Calculated properties

compound  space group  system  theory  result
LiThNS  #129  -  r2SCAN  energy above hull 34 meV/atom; cohesive energy 5.77 eV/atom; density 6.71 g/cm³; formation energy with spin-orbit coupling -1.950 eV/atom
Ta₂PtBe₂ (101)  #127  -  r2SCAN  surface energy 3.20 J/m²
Ta₆ZrRu  #139  at the lattice parameters of Ta₆VRu  PBEsol  density of states within about 0.2 eV of the Fermi level 0.890 states/eV per atom
SnPtSe4  C2/m  sheet, 1 layer  optB88-vdW  surface electron affinity 4.76 eV